Calculated properties

We ran r²SCAN+rVV10 on C13H9BrF5N [Pc] and found that its electric field gradient Vzz at N is -2.94 ×10²¹ V/m², its EFG asymmetry parameter η at the N site is 0.89, its size of the N NMR quadrupolar coupling CQ is 1.45 MHz, its maximum nitrogen nuclear quadrupole resonance (NQR) frequency is 1.41 MHz, its electric field gradient Vzz at Br is -7.80 ×10²¹ V/m² and its EFG asymmetry parameter η at the Br site is 0.55.
When Cl1 O2 Pa1 [Cmcm] is calculated with r²SCAN+rVV10, the m*h,∥c is 0.50 m0, the b-axis hole effective mass is 1.4 m0 and the a-axis hole mass mh,a is 3.5 m0.
When Tl3Ac2NpSe6 [C2/m] is calculated with r²SCAN+rVV10, the formation energy relative to the convex hull is 25 meV atom⁻¹, the cohesive energy of the solid is 4.53 eV atom⁻¹, the crystallographic density Dx is 7.55 g/cm^3 and the formation enthalpy with spin-orbit coupling is -1.488 eV atom⁻¹.
We ran r²SCAN on Ca1 O2 Sr1 [I4₁/amd] and found that its per-atom electron population of the occupied O(2p) states is 5.4 and its normalized first moment of the occupied O 2p projected density of states about the VBM is -0.91 eV.
We ran PET-OMat-S (machine-learned potential) on As4 Ge3 [Fd-3m] (remark: without LO-TO splitting) and found that its highest Γ-point phonon frequency is 218 cm⁻¹.
When electrons in La2OSeF2 [R-3m] is calculated with r²SCAN + SOC, the S (300 K, doping 1e+18 cm⁻³) is -600 μV/K, the S (300 K, doping 1e+19 cm⁻³) is -402 μV/K, the S (300 K, doping 1e+20 cm⁻³) is -205 μV/K and the S (300 K, doping 1e+21 cm⁻³) is -55 μV/K.
When Ag1 Ga1 Te2 [I-42d] (at 300 K) is calculated with r²SCAN+rVV10, the lattice contribution to the thermal conductivity is 1.6 W/(m K), the isotopically pure lattice thermal conductivity is 1.6 W/(m K), the lattice thermal conductivity κL for 100 nm grains is 1.0 W/(m K), the lattice component of thermal diffusivity is 1.2 mm²/s, the isochoric volumetric heat capacity is 1.33 MJ/(m³ K) and the heat-capacity-weighted anharmonic phonon linewidth as a percentage of frequency is 3.3. Experimentally, Ag1 Ga1 Te2 (I-42d) has a thermal conductivity of 1 W/(m K) (chalcopyrite, 300 K).
When the point defect Sn_Bi in Bi2 Fe1 [I4/mcm] (1 in 16) is calculated with GGA-PBEsol, the energy of substitution is -0.40 eV.